Simulation summary

formula; symmetry; method; result
NbHPo2; R3m; r2SCAN+rVV10; "average Bader charge of Nb 1.25 e; average Bader charge of H -0.49 e; average Bader charge of Po -0.38 e"
C6H11BrN2O; P-1; r2SCAN+rVV10; "average Bader charge of C 0.25 e; average Bader charge of H 0.28 e; average Bader charge of O -1.23 e; average Bader charge of N -1.34 e; average Bader charge of Br -0.74 e"
Pt8Zn2Sb; C2/m; r2SCAN; "average Bader charge of Pt -0.31 e; average Bader charge of Zn 0.75 e; average Bader charge of Sb 1.01 e"
Sr2NiRhGa4; Amm2; r2SCAN; "average Bader charge of Sr 1.34 e; average Bader charge of Ni -0.75 e; average Bader charge of Rh -1.17 e; average Bader charge of Ga -0.19 e"
NaPtF6; R-3; r2SCAN; "average Bader charge of Na 0.92 e; average Bader charge of Pt 2.33 e; average Bader charge of F -0.54 e"
ScTiFe2; P4/mmm; r2SCAN; "average Bader charge of Sc 1.39 e; average Bader charge of Ti 1.15 e; average Bader charge of Fe -1.27 e"
RuBiAs; P21/c; r2SCAN; "average Bader charge of Ru -0.22 e; average Bader charge of Bi 0.37 e; average Bader charge of As -0.15 e"
C17H17NO4Zn; C2; r2SCAN+rVV10; "average Bader charge of N -1.12 e; average Bader charge of H 0.07 e; average Bader charge of Zn 1.37 e; average Bader charge of C 0.21 e; average Bader charge of O -1.26 e"
Ca2MnGaSe5; Cmc21; r2SCAN; "average Bader charge of Ca 1.52 e; average Bader charge of Mn 1.19 e; average Bader charge of Ga 1.09 e; average Bader charge of Se -1.06 e"
VPd4Au; Pmmm; r2SCAN; "average Bader charge of V 1.19 e; average Bader charge of Pd -0.26 e; average Bader charge of Au -0.15 e"
Cs3PdF6; P4/mnc; r2SCAN; "average Bader charge of Cs 0.92 e; average Bader charge of Pd 1.59 e; average Bader charge of F -0.73 e"
Rb3NbF7; Cm; r2SCAN; "average Bader charge of Rb 0.92 e; average Bader charge of Nb 2.71 e; average Bader charge of F -0.78 e"